First-principles data

Q: What does r2SCAN meta-GGA give for intermetallic Mg2Ir2Sn [C2/c]?
A: The energy above the convex hull is 102 meV per atom, the crystal binding energy relative to isolated atoms is 4.52 eV atom⁻¹, the density of states at the Fermi level is 0.20 per eV per atom, the Sommerfeld parameter γ from the bare DOS at EF is 2.30 mJ/(mol K²), the D_calc is 9.75 g/cc and the heat of formation with spin-orbit effects included is -0.321 eV atom⁻¹.

Q: What does r2SCAN meta-GGA give for intermetallic HfWGa [Pmmn]?
A: The energy above the convex hull is 80 meV per atom, the crystal binding energy relative to isolated atoms is 6.05 eV atom⁻¹, the density of states at the Fermi level is 0.38 per eV per atom, the Sommerfeld parameter γ from the bare DOS at EF is 2.67 mJ/(mol K²), the D_calc is 13.72 g/cc and the heat of formation with spin-orbit effects included is -0.320 eV atom⁻¹.